Calculated properties

Compound & Space group & Theory & Average on-site force constant of Cs [N/m] & Average on-site force constant of Ta [N/m] & Average on-site force constant of O [N/m] \\
\hline
tetragonal Cs$_3$Ta(O$_2$)$_4$ & I-42m & DFT-r2SCAN & 37 & 710 & 217 \\